First-principles data

- Zr<sub>2</sub>CoCuSn<sub>2</sub> [P-4m2], temperature: 300: r2SCAN lattice thermal conductivity along the most conductive direction at 300 K (BTE, r2SCAN) 13.70 W/(m·K), isotope-pure κ<sub>ph</sub> at T = 300 K, averaged over directions (BTE, r2SCAN) 13.60 W/(m·K), four-phonon contribution to the total scattering rate of heat-carrying phonons at 300 K (BTE, r2SCAN) 3.7 %, phonon mean-free-path at a normalised accumulated thermal conductivity of 0.5 at 300 K (Peierls–Boltzmann equation, r²SCAN) 42.6 nm, κ<sub>L</sub> along a at 300 K (BTE, r2SCAN) 13.70 W/(m·K), lattice thermal conductivity along the b axis at 300 K (BTE, r2SCAN) 13.70 W/(m·K)
- CaZnGaSi5As2 [P-3m1], temperature: 300: r2SCAN lattice thermal conductivity along the most conductive direction at 300 K (BTE, r2SCAN) 16.75 W/(m·K), isotope-pure κ<sub>ph</sub> at T = 300 K, averaged over directions (BTE, r2SCAN) 12.84 W/(m·K), four-phonon contribution to the total scattering rate of heat-carrying phonons at 300 K (BTE, r2SCAN) 11.4 %, phonon mean-free-path at a normalised accumulated thermal conductivity of 0.5 at 300 K (Peierls–Boltzmann equation, r²SCAN) 34.0 nm, κ<sub>L</sub> along a at 300 K (BTE, r2SCAN) 16.75 W/(m·K), lattice thermal conductivity along the b axis at 300 K (BTE, r2SCAN) 16.75 W/(m·K)
- Zn<sub>3</sub>BeS<sub>4</sub> [P-43m], temperature: 300: r2SCAN lattice thermal conductivity along the most conductive direction at 300 K (BTE, r2SCAN) 18.13 W/(m·K), isotope-pure κ<sub>ph</sub> at T = 300 K, averaged over directions (BTE, r2SCAN) 19.51 W/(m·K), four-phonon contribution to the total scattering rate of heat-carrying phonons at 300 K (BTE, r2SCAN) 9.0 %, phonon mean-free-path at a normalised accumulated thermal conductivity of 0.5 at 300 K (Peierls–Boltzmann equation, r²SCAN) 161.3 nm, κ<sub>L</sub> along a at 300 K (BTE, r2SCAN) 18.13 W/(m·K), lattice thermal conductivity along the b axis at 300 K (BTE, r2SCAN) 18.13 W/(m·K)
- matlockite-type barium fluoride bromide [P4/nmm]: r2SCAN lattice thermal conductivity along the most conductive direction at 300 K (BTE, r2SCAN) 2.65 W/(m·K)